{"compound": "MnNiP", "space_group": "P-62m", "method": "RPBE", "remark": "other calculations of this phase find no net moment", "total magnetization per formula unit [μB]": 2.46}
{"compound": "Bi1 K1 La12 O24 Sn2", "space_group": "#146", "method": "r2SCAN meta-GGA", "total magnetization per formula unit [μB]": 0.00}
{"compound": "Co2HCl3", "space_group": "P6322", "method": "r2SCAN+U", "total magnetization per formula unit [μB]": 0.00}
{"compound": "Fe6 Sn1 V1", "space_group": "#123", "method": "r2SCAN meta-GGA", "total magnetization per formula unit [μB]": 13.09}
{"compound": "Be2 H9 Nb1", "space_group": "#174", "method": "r2SCAN meta-GGA", "total magnetization per formula unit [μB]": 0.00}
{"compound": "rhombohedral LaFeO3", "space_group": "R-3c", "method": "DFT (PBE)", "total magnetization per formula unit [μB]": 0.00}
{"compound": "Ba2 Si1 Te4", "space_group": "#11", "method": "r2SCAN meta-GGA", "total magnetization per formula unit [μB]": 0.00}
{"compound": "Cs6 Pt1 Te2", "space_group": "#189", "method": "r2SCAN+rVV10", "total magnetization per formula unit [μB]": 0.00}